At the r²SCAN level, Ag5SeO6 (C2/m) shows a convex hull distance ΔE_hull of 81 meV/atom, a cohesion energy of 3.12 eV per atom, a total DOS at the Fermi energy of 0.26 per eV per atom, a Sommerfeld constant without mass enhancement of 7.4 mJ/(mol K²) and a density ρ of 7.61 g/cm3.